Calculated properties

1. PdIrRu (P3m1, No. 156): r2SCAN meta-GGA perceptual lightness L* 89, a* value 1, b* coordinate in CIELAB colour space 1, chroma in the CIE L*a*b* colour space 2
2. Bi₃SnAg₄Ba₂ (P-4m2, No. 115): r2SCAN+rVV10 perceptual lightness L* 71, a* value -2, b* coordinate in CIELAB colour space -3, chroma in the CIE L*a*b* colour space 3
3. YCrB4-type AlTmB₄: r2SCAN meta-GGA perceptual lightness L* 73, a* value 2, b* coordinate in CIELAB colour space 4, chroma in the CIE L*a*b* colour space 4
4. GaAuSi (C2/m, No. 12): r2SCAN meta-GGA perceptual lightness L* 81, a* value 1, b* coordinate in CIELAB colour space 4, chroma in the CIE L*a*b* colour space 4
5. ZnY₆Se₅ (C2/m, No. 12): r2SCAN meta-GGA perceptual lightness L* 66, a* value 1, b* coordinate in CIELAB colour space 11, chroma in the CIE L*a*b* colour space 11
6. Mn3Rh (I4/mmm): r2SCAN meta-GGA perceptual lightness L* 81, a* value 0.00, b* coordinate in CIELAB colour space 3, chroma in the CIE L*a*b* colour space 3
7. Ba2RhAg (R3m): r2SCAN+rVV10 perceptual lightness L* 73, a* value 0.00, b* coordinate in CIELAB colour space -3, chroma in the CIE L*a*b* colour space 3
8. Al₃FeYb₂ (R-3m, No. 166): r2SCAN meta-GGA perceptual lightness L* 80, a* value -1, b* coordinate in CIELAB colour space 2, chroma in the CIE L*a*b* colour space 3
9. Bi₂ZnSr₂ (Ibam, No. 72): r2SCAN+rVV10 perceptual lightness L* 72, a* value 1, b* coordinate in CIELAB colour space -3, chroma in the CIE L*a*b* colour space 3
10. CaCuSn2 (Immm): r2SCAN meta-GGA perceptual lightness L* 79, a* value 2, b* coordinate in CIELAB colour space 1, chroma in the CIE L*a*b* colour space 2
11. AlGa₂AuSr (Imm2, No. 44): r2SCAN meta-GGA perceptual lightness L* 82, a* value -3, b* coordinate in CIELAB colour space 5, chroma in the CIE L*a*b* colour space 6
12. Nb₂BC (Cmcm, No. 63): r2SCAN meta-GGA perceptual lightness L* 76, a* value -1, b* coordinate in CIELAB colour space -1, chroma in the CIE L*a*b* colour space 2